| Formula | Symmetry | Case | experiment | Functional | Remark | Result |
|---|---|---|---|---|---|---|
| TiNbCo2 | #123 | - | - | DFT-r2SCAN | - | shear modulus G 79.4 GPa; Young's modulus 207 GPa; Poisson's coefficient ν 0.31; density ρ 7.68 g/cm^3; hydrostatic bulk modulus 179 GPa; AU 0.03 |
| Ba3SrRe2O9 | #176 | - | - | DFT-r2SCAN | - | root-mean-square displacement of Ba along one axis at 298 K 0.096 Å; root-mean-square displacement of Sr along one axis at 298 K 0.071 Å; root-mean-square displacement of Re along one axis at 298 K 0.064 Å; root-mean-square displacement of O along one axis at 298 K 0.108 Å |
| D019 MoRh3 | P63/mmc | elements: metals | - | DFT-r2SCAN | - | lowest E_f (antisite pair) 1.00 eV |
| rock-salt yttrium monotelluride | #225 | neutral Y-site vacancy, Y-rich growth conditions | - | r2SCAN+rVV10 | - | formation energy before geometry optimization 0.28 eV |
| IrPd in contact with ZrO2 | - | - | - | DFT-r2SCAN | a learned potential made the glass; this method failed a lab check: effective work function on HfO₂ | gate electrode EWF 4.74 eV |
| Fe6O5F7 | #5 | - | - | DFT-HSE06 | - | theoretical band gap 1.62 eV |
| CuAgMnSiS4 | #82 | - | - | WC | - | magnetic moment per atom 0.62 μ_B/atom |
| P42/m PdS(101) on F-43m BN(110) | - | - | - | r2SCAN+rVV10 | - | work of separation 0.899 J m-2; shortest interfacial contact distance 1.99 Å; interfacial dipole shift -0.591 eV |
| SnNb2O5 | C2/m | - | - | r2SCAN+rVV10 | the magnetic order is undecided | magnetic moment per atom 0.02 μ_B/atom |
| ZrRhPt6 | #123 | - | - | DFT-r2SCAN | - | density of states at the Fermi level 0.88 per eV per atom |
| HfZrPtTe5S | Cm | - | - | OFR2 | doubtful: it includes the strain energy of another functional's geometry | energy of mixing ΔE_mix (reference states: HfZrPtS6 and HfZrPtTe6, both in space group Cm) 36.27 meV atom⁻¹ |
| beta-Li2TiO3 | C2/c | - | - | DFT-r2SCAN | - | Pugh ratio (K/G) 1.50; longitudinal wave velocity 8.08 km s⁻¹; transverse speed of sound 4.81 km s⁻¹; mean sound speed 5.32 km s⁻¹; θ_Debye 768 K; κph,min 2.3 W/m·K |
| Ra2Cu2VF12 | #2 | - | - | r2SCAN+U | - | hole band mass in a direction inclined at 14° to [100] 16 m_0; hole effective mass at 12° from [01−1] 33 m_0 |
| thallium astatide | #225 | (001) face, d_slab = 3.5 Å | - | r2SCAN+rVV10+SOC | - | surface electron affinity (EA) 3.17 eV |
| Al5PtCo2 | I4/mmm | - | - | EAM (force field) | doubtful: it relaxed to a cell whose proportions differ from the given one's by over 8% | elastic modulus C44 64.37 GPa; Poisson's ratio (Voigt–Reuss–Hill average) 0.345; polycrystalline longitudinal elastic wave velocity vl 5.641 km s⁻¹; polycrystalline shear wave velocity 2.745 km s⁻¹; θD from the mean sound velocity 376.0 K |
| LaIrInGa4 | #123 | - | - | DFT-r2SCAN | - | mean atoms-in-molecules (AIM) basin volume for La 21.0 Å3; mean atoms-in-molecules (AIM) basin volume for Ir 23.6 Å3; mean atoms-in-molecules (AIM) basin volume for In 24.5 Å3; mean atoms-in-molecules (AIM) basin volume for Ga 18.3 Å3 |
| rubidium hexachloroplatinate | #225 | - | formation enthalpy -1245.6 kJ/mol (298 K) | r2SCAN+rVV10 | - | E_form -1.55 eV per atom |
| LaMg2Au2Sn2 | #166 | 119Sn Mössbauer spectrum | - | DFT-r2SCAN | - | δIS (Sn, rel. to CaSnO3 or SnO2) 1.89 mm/s; Sn Mössbauer ΔEQ -0.03 mm/s |
| Fr2KTl3Cl6 | #38 | - | - | DFT-PBEsol | - | wavenumber of the lowest-lying optical phonon at the Brillouin zone centre (negative if imaginary) -36.48 cm^-1; ⟨ε∞⟩ 3.337; n∞ (orientational average) 1.827 |
| In2SiGeO7 | #12 | configurationally random alloy | - | DFT-r2SCAN | - | volume 12.5 Å³ per atom |
| Mn4In4Se5S5 | Cm | - | - | r2SCAN+rVV10 | - | elastic stiffness constant C46 0.6 GPa |
| Y3O4Br | Cmcm | - | - | r2SCAN shifted to the HSE06 gap | - | long-wavelength refractive index 1.91; high-frequency dielectric constant ε∞ 3.65; n(589 nm) 1.94; optical birefringence (λ → ∞) 0.011; 589 nm birefringence 0.013; Abbe coefficient 42 |
| C8H20Br2CoO6 | #2 | - | - | r2SCAN+rVV10 | - | elastic stiffness constant C24 2.1 GPa; elastic stiffness constant C25 2.7 GPa; elastic stiffness constant C26 10.0 GPa; elastic stiffness constant C34 -1.0 GPa; elastic stiffness constant C35 -1.5 GPa; elastic stiffness constant C36 1.4 GPa |
| MgTiGa2 | #123 | neutral Ti-site vacancy, 32-site supercell, all Δμ = 0 relative to the elemental phases | - | DFT-HSE06 | doubtful: it includes the strain energy of another functional's geometry | energy of formation 1.28 eV |